Computed values

| compound | symmetry | system | theory | result | measured |
|---|---|---|---|---|---|
| Sn2Mg2AsP3 | C2 | nitrogen substituting for phosphorus (NP) | the study of a defect (r²SCAN+rVV10, against HSE06's band edges) | defect's formation energy in mid-gap, under the growth that favours it 1.75 eV; defect's formation energy in mid-gap on its cheapest site, under the growth that favours it 1.75 eV | - |
| zircon-type neodymium vanadate | - | - | r²SCAN+rVV10 | lattice constant a 7.332 Å; lattice constant c 6.428 Å | a = 7.329, c = 6.436 Å (zircon) |